Simulation summary

1. NiSn24Ge7Te32 [R3m]: r2SCAN+rVV10 cell volume (hexagonal axes, Z = 3) 5958 Å³, volume per atom 31.03 Å³